Simulation summary

hexagonal potassium strontium antimonide KSrSb (space group P63/mmc) by HSE06 hybrid DFT → calculated minimum direct energy gap 1.12 eV
NaCl-type LiH by HSE06 hybrid DFT → calculated minimum direct energy gap 3.97 eV